Computed values

r2SCAN meta-GGA run on In1 N4 Nb1 Ti1 in Ima2 finished: conventional cell volume = 346.4 Å³, number of atoms in the cell = 28
DFT-LDA run on Ge2 S5 Sb1 Sc1 in P3m1 finished: unit-cell volume = 180.4 Å³, number of atoms in the cell = 9, volume per atom = 20.05 Å³
r2SCAN meta-GGA run on O1 Zr2 in Pnnm finished: volume of the unit cell = 95.28 Å³, number of atoms in the cell = 6
r2SCAN meta-GGA run on Co5 Ge3 in C2/c finished: cell volume V (Z = 4) = 388.5 Å³